Calculated properties

At the r²SCAN level, SrSn2P2 (R-3m) shows a unit cell volume (hexagonal axes, Z = 3) of 393.3 Å³ and a volume per atom of 26.22 Å³.
According to rev-vdW-DF2, In2HfCl6 (P-3m1) has a unit cell volume of 245.9 Å³ and a number of atoms in the cell of 9.